Calculations on LiCsSO4 (space group Pnma) with r2SCANh yield a ΔH_f of -2.07 eV/atom.